Computed values

Compound, Space group, Case, Method, Remark, Work function [eV]
LaNiGe2, #62, "(001) surface plane, 10.5 Å slab", DFT (LDA), -, 3.8
Ti3Mn2Cu, #123, "(100) surface plane, 3 Ti termination above Mn2Cu", DFT-r2SCAN, -, 3.6
NiSeS, -, "N substituting for S in a sheet, 25% N", SCAN+rVV10, -, 5.2
HfSb2, #140, "(101) surface plane, 6.8 Å slab", optPBE-vdW, -, 4.6
Ca3NiAl3Si2, P-62m, "(10-10) surface, 11.8 Å film", DFT-PBEsol, -, 3.1
SrLaGa3, #63, "(130) surface plane, Ga termination above Ga and La", DFT-r2SCAN, -, 3.5
RuFeIr3, -, "(001) film, ca. 10 Å thick, in the ordered crystal's own setting, outermost Ir sites occupied by Co", DFT-HSE06, doubtful, 4.7
Mg23Al30, R-3, "(0001) surface, ending in 3 Al over Mg", DFT-r2SCAN, -, 4.0
Sc3RuPd2, P4/mmm, "(101) surface, 9.2 Å film", DFT-PBEsol, -, 3.7
AuSn4, -, "(010) film, ~12 Å thick, outermost Sn replaced by Sb", DFT-PBEsol, -, 4.4
Ca2MgRh4Ge3, #115, "(101) surface plane, half a plane of Ca termination above MgRh", DFT-r2SCAN, -, 3.0
Li3Ta8Ir8Al3Sn5, #160, (11-20) surface plane, DFT-r2SCAN, -, 4.2
NiAs-type PtBi, #194, (21-30) surface plane, DFT-r2SCAN, -, 4.3
Sc3AgN, #140, "(001) surface plane, ScAg termination above Sc2N", DFT-r2SCAN, -, 3.1
FeRh3Al4, #123, (104) surface plane, DFT-r2SCAN, -, 4.8
SiB5C, #12, (111) surface plane, DFT-r2SCAN, -, 5.4
Pd5Bi2, #12, (101) surface plane, DFT-r2SCAN, -, 4.5
CoPt2Zn, #123, (221) surface plane, DFT-r2SCAN, -, 4.7
Zr6O, P-31m, "(0001) surface, ending in O over 3 Zr", DFT-r2SCAN, -, 3.7
Zr3O, #182, "(11-20) surface plane, 5.6 Å slab", DFT-r2SCAN, -, 3.1
LaRu2GeP, #107, "(100) surface plane, 8.3 Å slab", DFT-r2SCAN, -, 4.0
Co2FeSi, #225, "(100) surface plane, 2 Co termination above FeSi", DFT-r2SCAN, -, 4.2
WMn2B4, #71, (112) surface plane, DFT-r2SCAN, -, 4.8
ScAg2In, #225, "(100) surface plane, half a plane of Ag termination above ScIn", DFT-r2SCAN, -, 4.1